Computed values

r2SCAN gives Ir2Ni2Ti3 in C2/m a density of electronic states at εF of 0.68 per eV per atom.
r²SCAN+rVV10 predicts that Zr3Hf2P2Te4 in R-3m has a density of electronic states at εF of 0.25 per eV per atom.
r2SCAN gives Zn11CaGe in C2/m a density of electronic states at εF of 0.24 per eV per atom.
r2SCAN gives Ga9Zr2Hf in P4/mmm a density of electronic states at εF of 0.37 per eV per atom.